{"compound": "RbAgPb2Br6", "space_group": "R3", "method": "r2SCAN+rVV10 shifted to the HSE06 gap", "refractive index at 589 nm (across c)": 2.21, "refractive index at 589 nm (along c)": 2.20}